First-principles data

C<sub>9</sub>H<sub>9</sub>N<sub>3</sub>O<sub>2</sub>S<sub>2</sub> [P-1, No. 2] | r2SCAN+rVV10 | mean atoms-in-molecules (AIM) basin volume for C 10.1 Å³ | mean atoms-in-molecules (AIM) basin volume for H 6.1 Å³ | mean atoms-in-molecules (AIM) basin volume for O 17.4 Å³ | mean atoms-in-molecules (AIM) basin volume for N 14.4 Å³ | mean atoms-in-molecules (AIM) basin volume for S 14.0 Å³
Zn<sub>3</sub>Al<sub>2</sub>S<sub>5</sub>Se [R3, No. 146], -1.5% biaxial strain parallel to (0001), zero out-of-plane strain | RS-DDH | calculated E<sub>g</sub>^dir 3.932 eV
ThIrBC [P4/nmm] | r²SCAN | calculated band gap in the presence of spin-orbit coupling 0.00 eV
In3NSb2 [P3m1] | DFT-LDA | electronic DOS in a window of about ±0.2 eV centered on the Fermi energy 0.258 states/eV per atom
Ba2P7Br [P21/m], holes | r2SCAN + spin-orbit coupling | Seebeck coefficient α for a doping density of 1e+18/cm³ at 300 K 555 uV/K | Seebeck coefficient α for a doping density of 1e+19/cm³ at 300 K 358 uV/K | Seebeck coefficient α for a doping density of 1e+20/cm³ at 300 K 172 uV/K | Seebeck coefficient α for a doping density of 1e+21/cm³ at 300 K 47 uV/K
niobium(IV) diphosphate [P2<sub>1</sub>, No. 4] | r²SCAN | per-atom electron population of the occupied Nb(4d) states 2.7 | occupied Nb 4d band centre relative to the VBM -5.38 eV | per-atom electron population of the occupied P(3p) states 1.0 | occupied P 3p band centre relative to the VBM -8.43 eV | per-atom electron population of the occupied O(2p) states 4.8 | occupied O 2p band centre relative to the VBM -6.17 eV
Hg<sub>2</sub>Ta<sub>2</sub>F<sub>11</sub> [C2/c, No. 15] | r²SCAN | calculated direct band gap with SOC 1.17 eV
Li8GeO6 [P63cm] | r²SCAN | ω<sub>LO</sub>,max 820 cm⁻¹
MgHgTe2 [I-42d], electrons | HSE06 + spin-orbit coupling | Seebeck coefficient α for a doping density of 1e+18/cm³ at 600 K -322 uV/K | Seebeck coefficient α for a doping density of 1e+19/cm³ at 600 K -146 uV/K | Seebeck coefficient α for a doping density of 1e+20/cm³ at 600 K -47 uV/K
ordered AlSb<sub>0.5</sub>As<sub>0.5</sub> [I-42d, No. 122], (0 0 1) slab, outermost layer a half-occupied layer of Al, subsurface SbAs, from the bulk band edges | r2SCAN+rVV10 | surface electron affinity 4.01 eV
gallium monotelluride [C2/m, No. 12] | r2SCAN+rVV10 | EFG V<sub>zz</sub> (Ga) -8.04 ×10²¹ V/m² | quadrupole asymmetry parameter for gallium 0.13 | magnitude of e²qQ/h at the Ga site 33.2 MHz | maximum gallium nuclear quadrupole resonance (NQR) frequency 16.7 MHz | EFG V<sub>zz</sub> (Te) -9.66 ×10²¹ V/m² | quadrupole asymmetry parameter for tellurium 0.62
Na<sub>5</sub>Mg<sub>6</sub>Zn<sub>4</sub>Al<sub>5</sub>S<sub>20</sub> [Pc, No. 7] | r²SCAN | ε<sub>misfit</sub> on InP(001) (best simple lattice match) 20.7 %